Calculations on barium palladium silicide (BaPdSi4) [No. 12] with DFT (r2SCAN) yield a ρ × λ (worst axis) of 101 ×10⁻¹⁶ Ω m².